Computed values

We ran r²SCAN on a random solid solution of (TaxNb1−x)2O5 (x = 0.875) (space group C2/c) and found that its ΔH_f is -3.06 eV per atom.
When PON (space group I212121) (start: r²SCAN) is calculated with GW (G0W0 from r²SCAN), the calculated band-gap energy is 8.12 eV.
We ran r²SCAN+rVV10 on C8H10CuN6S2 (space group P-1) and found that its ΔH_f is -0.03 eV per atom.
When BeOsGe (beryllium osmium germanide) (space group I4mm) is calculated with MACE-MPA-0 (machine-learned potential), the lowest Γ-point phonon frequency excluding acoustic modes (imaginary reported as negative) is 163.0 1/cm.